DFT results

monoclinic Li₂NiMn₂TiO₈ in C2/m
functional: HSE06 hybrid DFT
magnitude of the largest Mn magnetic moment within atomic spheres: 2.66 μ_B
magnitude of the largest Ni magnetic moment within atomic spheres: 1.68 μ_B

trigonal NpTiI₆ in P3̄1m
functional: HSE06 hybrid DFT
magnitude of the largest Np magnetic moment within atomic spheres: 3.83 μ_B
magnitude of the largest Ti magnetic moment within atomic spheres: 0.88 μ_B

orthorhombic Ag₂CoF₅ in Pbam
functional: HSE06 hybrid DFT
magnitude of the largest Co magnetic moment within atomic spheres: 2.91 μ_B
magnitude of the largest Ag magnetic moment within atomic spheres: 0.21 μ_B
magnitude of the largest F magnetic moment within atomic spheres: 0.15 μ_B

monoclinic TlUCl₅ in C2/c
functional: HSE06 hybrid DFT
magnitude of the largest U magnetic moment within atomic spheres: 1.86 μ_B

monoclinic Sr₂ScWO₆ in P2₁/c
functional: HSE06 hybrid DFT
magnitude of the largest W magnetic moment within atomic spheres: 0.40 μ_B

KNaN in C2/m
functional: HSE06 hybrid DFT
magnitude of the largest N magnetic moment within atomic spheres: 0.20 μ_B

monoclinic Ni(NO₃)₂·2H₂O in P2₁/c
functional: HSE06 hybrid DFT
magnitude of the largest Ni magnetic moment within atomic spheres: 1.73 μ_B

orthorhombic BaSr₂IrO₅ in Immm
functional: HSE06 hybrid DFT
magnitude of the largest Ir magnetic moment within atomic spheres: 0.41 μ_B
magnitude of the largest O magnetic moment within atomic spheres: 0.26 μ_B

orthorhombic Fe₂ZrO₅ in Cmcm
functional: HSE06 hybrid DFT
magnitude of the largest Fe magnetic moment within atomic spheres: 3.95 μ_B
magnitude of the largest O magnetic moment within atomic spheres: 0.24 μ_B

Li4MoBr6F in F-43m
functional: HSE06 hybrid DFT
magnitude of the largest Mo magnetic moment within atomic spheres: 2.25 μ_B

triclinic CsRbFeBr₄ in P1̄
functional: HSE06 hybrid DFT
magnitude of the largest Fe magnetic moment within atomic spheres: 3.52 μ_B

orthorhombic Ca₃CoAl₄O₁₀ in Pca2₁
functional: HSE06 hybrid DFT
magnitude of the largest Co magnetic moment within atomic spheres: 2.46 μ_B

monoclinic Cs₂(O₂)Cl in C2/m
functional: HSE06 hybrid DFT
magnitude of the largest O magnetic moment within atomic spheres: 0.31 μ_B

orthorhombic NiAu₂Te₂ in Ibam
functional: HSE06 hybrid DFT
magnitude of the largest Ni magnetic moment within atomic spheres: 0.63 μ_B

RbMn3(CO3)4 in R32
functional: HSE06 hybrid DFT
magnitude of the largest Mn magnetic moment within atomic spheres: 4.03 μ_B

triclinic MnInCr₂O₆ in P1
functional: HSE06 hybrid DFT
magnitude of the largest Mn magnetic moment within atomic spheres: 3.39 μ_B
magnitude of the largest Cr magnetic moment within atomic spheres: 2.43 μ_B

triclinic rubidium hexafluorotungstate(V) (RbWF₆) in P1̄
functional: HSE06 hybrid DFT
magnitude of the largest W magnetic moment within atomic spheres: 0.44 μ_B

monoclinic Rb₃ZnO₃ in C2/m
functional: HSE06 hybrid DFT
magnitude of the largest O magnetic moment within atomic spheres: 0.41 μ_B

triclinic CaPdO(AsO₄) in P1̄
functional: HSE06 hybrid DFT
magnitude of the largest Pd magnetic moment within atomic spheres: 0.66 μ_B
magnitude of the largest O magnetic moment within atomic spheres: 0.25 μ_B

tetragonal MgMnFeO₄ in P4₁22
functional: HSE06 hybrid DFT
magnitude of the largest Fe magnetic moment within atomic spheres: 3.83 μ_B
magnitude of the largest Mn magnetic moment within atomic spheres: 3.29 μ_B
magnitude of the largest O magnetic moment within atomic spheres: 0.13 μ_B

orthorhombic CuMg₁₄CoO₁₆ in Pmmm
functional: HSE06 hybrid DFT
magnitude of the largest Co magnetic moment within atomic spheres: 2.60 μ_B
magnitude of the largest Cu magnetic moment within atomic spheres: 0.75 μ_B

triclinic Gd₅Co₂O₁₂ in P1
functional: HSE06 hybrid DFT
magnitude of the largest Gd magnetic moment within atomic spheres: 6.88 μ_B
magnitude of the largest Co magnetic moment within atomic spheres: 1.71 μ_B
magnitude of the largest O magnetic moment within atomic spheres: 0.11 μ_B

rhombohedral Ag₇ScF₁₂ in R3̄
functional: HSE06 hybrid DFT
magnitude of the largest Ag magnetic moment within atomic spheres: 0.28 μ_B
magnitude of the largest F magnetic moment within atomic spheres: 0.11 μ_B

NiCoCrO4 in P41
functional: HSE06 hybrid DFT
magnitude of the largest Cr magnetic moment within atomic spheres: 2.44 μ_B
magnitude of the largest Ni magnetic moment within atomic spheres: 1.66 μ_B